Calculated properties

With DFT-r2SCAN, we obtain for Sc₂NbVO₈ (#38) an E_form of -3.21 eV/atom.
With r2SCAN+rVV10 shifted to the HSE06 gap, we obtain for C₁₈H₁₈Cl₂N₂O₂ (#2) a refractive index for 589 nm light polarised at an angle of 19° to the a-axis of 1.68, an index of refraction at 21° to the b-axis for a wavelength of 589 nm of 1.87 and a refractive index n for 589 nm light polarised at 32° to the c axis of 2.00.
Calculations on Ba₂PtI (#11) with DFT-PBEsol yield a polycrystalline transverse sound velocity of 1.342 km/s and an elastic Debye temperature θD of 136.8 K.
With DFT-HSE06, we obtain for W2NbMo5 (C2/m) an E_form of -0.06 eV/atom.